First-principles data

Formula; Space group; Functional; Result
orthorhombic TaW2MoCo2; Fmm2; rVV10; "unit-cell volume 354.3 Å³; number of formula units Z 4"
Ba2Pd3SiZn4; C222; PET-OMat-S (machine-learned potential); unit cell volume (Z = 2) 431.9 Å³